According to r²SCAN, quasi-harmonic to first order, at constant pressure, with the electrons' part, if any, In5 La3 O12 in No. 230 has a CP (r²SCAN, T = 300 K) of 414 J/(mol K).

According to r²SCAN+rVV10, quasi-harmonic to first order, at constant pressure, with the electrons' part, if any, As7 Ga8 Sb1 in No. 216 has a CP (r²SCAN, T = 300 K) of 374 J/(mol K).

According to r²SCAN, quasi-harmonic to first order, at constant pressure, with the electrons' part, if any, C2 Hf4 N1 Zn1 in No. 166 has a CP (r²SCAN, T = 300 K) of 166.4 J/(mol K).

According to r²SCAN+rVV10, quasi-harmonic to first order, at constant pressure, with the electrons' part, if any, Nb3 Se2 Te4 in No. 12 has a CP (r²SCAN, T = 300 K) of 219.6 J/(mol K).